Within DFT (r2SCAN), Ti3Co (I-42m, #121) is found to have a mean Bader atomic volume of titanium of 13.2 Å³ and a mean Bader atomic volume of cobalt of 21.2 Å³.